Na2BrF8 (C2/m, monoclinic)
functional: DFT-HSE06
sizes of the largest moments within atomic spheres (F): 0.48 μB

AgBr2Cl6 (C2/c, monoclinic)
functional: DFT-HSE06
sizes of the largest moments within atomic spheres (Ag): 0.39 μB
sizes of the largest moments within atomic spheres (Cl): 0.13 μB

CaNbF6 (P-1)
functional: DFT-HSE06
sizes of the largest moments within atomic spheres (Nb): 0.50 μB

Mn(H2PO4)2·4H2O (P-1, triclinic)
functional: DFT-HSE06
sizes of the largest moments within atomic spheres (Mn): 4.28 μB

Rb2VCl3F (Immm)
functional: DFT-HSE06
sizes of the largest moments within atomic spheres (V): 2.25 μB

KLi6UO6 (R-3m, rhombohedral)
functional: DFT-HSE06
sizes of the largest moments within atomic spheres (U): 0.89 μB

AgIrF6 (R-3, rhombohedral)
functional: DFT-HSE06
sizes of the largest moments within atomic spheres (Ir): 0.92 μB
sizes of the largest moments within atomic spheres (F): 0.13 μB

Na3FeSiO4(CO3) (P21/m, monoclinic)
functional: DFT-HSE06
sizes of the largest moments within atomic spheres (Fe): 3.98 μB
sizes of the largest moments within atomic spheres (O): 0.12 μB

ordered Mg0.5Hg0.5F3 (R-3, rhombohedral)
functional: DFT-HSE06
sizes of the largest moments within atomic spheres (Hg): 0.63 μB
sizes of the largest moments within atomic spheres (F): 0.23 μB

Rb3LiHg2F9 (P-3m1)
functional: DFT-HSE06
sizes of the largest moments within atomic spheres (Hg): 0.17 μB
sizes of the largest moments within atomic spheres (F): 0.12 μB

CoTaNbO6 (P42nm, tetragonal)
functional: DFT-HSE06
sizes of the largest moments within atomic spheres (Co): 2.64 μB

CaFe4(PO4)4 (P-1, triclinic)
functional: DFT-HSE06
sizes of the largest moments within atomic spheres (Fe): 3.93 μB
sizes of the largest moments within atomic spheres (O): 0.13 μB